Calculated properties

We ran rVV10 on As2SeSCl2 in Pm (remark: doubtful: the cell and its end members may not have kept one structure) and found that its ΔE_mix vs. P21/m AsSCl and P21/m AsSeCl is 1.942 meV atom⁻¹.